| Crystal | Space group | Method | Volume [A^3/atom] |
|---|---|---|---|
| ScCuTe2 | Fd-3m, cubic | DFT-HSE06 | 28.3 |